Calculated properties

monoclinic LaAl (No. 11); PBEsol; cell volume 112.7 Å³; number of atoms in the cell 4
orthorhombic Gd3AlO6 (No. 36); r2SCAN+rVV10; conventional cell volume (40 atoms) 540.0 Å³
tetragonal LaSb2O4Cl (No. 123); PBEsol; unit cell volume 129.7 Å³; number of atoms in the cell 8
orthorhombic Na2Sr3Pt (No. 65); r²SCAN; volume of the unit cell (12 atoms) 501.2 Å³
tetragonal LaOs2In2B (No. 123); PET-OMat-S (machine-learned potential); unit cell volume (Z = 1) 114.5 Å³
Ca2La4Sn2CN (I4/mmm); HSE06; conventional cell volume (Z = 2) 530.0 Å³
NbB (Cmcm); r²SCAN; unit-cell volume (16 atoms) 184.6 Å³
orthorhombic Hf2ZrTi3Sn3 (No. 38); PBEsol; unit-cell volume 360.7 Å³; number of formula units Z 2
hexagonal CoPd2Cu (No. 187); r²SCAN; unit cell volume (4 atoms) 53.32 Å³
GeSiO4 (Cmmm); PBEsol+U; volume of the unit cell (12 atoms) 105.1 Å³
MnI2 (P42/nmc); r2SCAN+U+rVV10; volume of the conventional unit cell (6 atoms) 232.7 Å³; volume per atom 38.79 Å³
tetragonal BaCu2P2 (No. 139); SOGGA; conventional cell volume (10 atoms) 181.0 Å³; volume per atom 18.10 Å³
orthorhombic Y2TiHf3Ir6 (No. 71); r2SCAN+SOC; unit cell volume 424.7 Å³; number of formula units Z 2
orthorhombic In4SnPb3 (No. 21); HSE06; volume of the unit cell 457.3 Å³; number of atoms in the cell 16
orthorhombic Nb2PS (No. 44); r²SCAN; cell volume V (8 atoms) 126.2 Å³; volume per atom 15.77 Å³
Be3Hf2O7 (P-421m); r²SCAN; volume of the unit cell (Z = 2) 217.4 Å³; volume per atom 9.060 Å³
tetragonal VTaSi (No. 139); PET-OMAD-S (machine-learned potential); cell volume 183.4 Å³; number of formula units Z 4; volume per atom 15.28 Å³
tetragonal CaAg2In2 (No. 129); r²SCAN; conventional cell volume 240.5 Å³; number of atoms in the cell 10; volume per atom 24.05 Å³
wurtzite GaAs; r²SCAN; volume of the unit cell 90.96 Å³; number of atoms in the cell 4; volume per atom 22.74 Å³
monoclinic RbAsCl2F2 (No. 5); PET-MAD-S 1.6 (machine-learned potential); unit cell volume 351.1 Å³; number of formula units Z 2
GeAs2O7 (C2); r2SCAN+rVV10; unit-cell volume 229.2 Å³; number of atoms in the cell 20
trigonal BiSbSe2 (No. 156); LDA; unit cell volume 327.5 Å³; number of formula units Z 3
monoclinic Ba3Cd2Sb4 (No. 12); PET-OMat-S (machine-learned potential); volume of the conventional unit cell (18 atoms) 649.2 Å³
Ru8Ge2BP (I4mm); optB86b-vdW; unit cell volume (Z = 2) 329.0 Å³